We ran GGA-PBEsol on rock-salt ScSb (#225) (remark: doubtful: differences from other cells or methods may come from unequal k-meshes, smearings or other settings) and found that its average linear thermal expansion coefficient at 300 K is 11.61 10⁻⁶/K and its Grüneisen parameter at 300 K is 1.548.
When a HfMoN2(11-20) slab (#187) (t_film = 7.4 Å) is calculated with GGA-PBEsol, the mean nearest-neighbour distance is 2.092 angstrom, the film thickness t from the outermost nuclear positions is 6.037 angstrom and the minimum atomic pair distance r_min is 2.018 angstrom.
When Rb2LiRhBr6 (#225) is calculated with GGA-PBEsol, the E_form is -1.15 eV/atom.
When CaCu2O4 (I41/a) is calculated with GGA-PBE, the total magnetic moment per atom is 0.00 μB/atom.
We ran GGA-PBEsol on RuMo (#187) and found that its mean atomic volume is 14.3 Å3/atom.
We ran GGA-PBEsol on YAlN2 (#166) and found that its Debye temperature from elastic constants is 645.9 K.
When AlSnSbO6 (P312) is calculated with r²SCAN, the electron density-of-states effective mass is 0.26 m_e, the electron effective mass in the lightest direction is 0.27 m_e, the electron effective mass in the heaviest direction is 0.27 m_e, the splitting between the lowest and next conduction bands at the conduction band minimum is 4.92 eV, the hole DOS mass is 16.65 m_e and the mh* along the lightest direction is 1.51 m_e.
We ran GGA-PBE on Rb3Mo2Cl9 (#160) and found that its total magnetic moment per atom is 0.43 μB/atom.